Simulation summary

## C18H14MnN8O4 (space group P-1)
HSE06 hybrid DFT results
theoretical minimum vertical gap between the valence and conduction bands: 3.88 eV

## GdCsO2 (space group P63/mmc)
r2SCAN meta-GGA results
closest Gd–O contact distance: 2.37 Å
closest Cs–O contact distance: 3.08 Å

## PtCoFe2 (space group I4/mmm)
r2SCAN with spin–orbit coupling results
m_orb(Pt) for M ∥ c: 0.105 Bohr magnetons

## AcH2 (space group Fm-3m)
r2SCAN meta-GGA results
N(EF) including spin-orbit coupling: 0.29 per eV per atom

## URb2O4 (space group I4/mmm), T = 300 K
r2SCAN meta-GGA results
wavenumber below which vibrational modes carry 50% of the heat current: 59 1/cm
wavenumber below which vibrational modes carry 90% of the heat current: 377 1/cm

## Cr2MoSi6 (space group C222)
r2SCAN meta-GGA results
dimensionless Fröhlich hole–phonon coupling constant: 0.271
hole polaron stabilization energy: 15 meV
polaron-renormalized hole effective mass: 0.84 mₑ
⟨ħω_LO⟩: 54 meV

## InCuHf2 (space group I4/mmm)
r2SCAN meta-GGA results
volume-normalized absorption cross section of a small nanosphere in water (400–700 nm): 15 μm²/μm³
volume-normalized absorption cross section of a small nanosphere in water (700–1350 nm): 5.9 μm²/μm³

## NaPHSe3 (space group C2/m)
r2SCAN meta-GGA results
energy separation between the two highest valence bands: 0.07 eV

## MoTaZr2 (space group P4mm)
r2SCAN meta-GGA results
size of the Mo NMR quadrupolar coupling CQ: 2.56 MHz
highest ν_NQR(Mo): 0.768 MHz

## Ga2O3, diffusion of interstitial molybdenum, β-phase, doubly positive, unpaired electrons: 2
HSE06 hybrid DFT results
remark: In r2SCAN a form with the displaced host atom further from the guest, or the host further rearranged, lies up to 0.3 eV below the lowest compact form; this method missed its lab check
diffusion barrier along [0 1 0]: 1.29 eV

## AuYSi (space group Pnma), (001)-oriented surface, 7.7-Å-thick slab
HSE06 hybrid DFT results
E_vac − EF: 3.0 eV

## MnCu5Ga2 (space group P4/mmm)
r2SCAN meta-GGA results
ΔHf: -0.1 eV/atom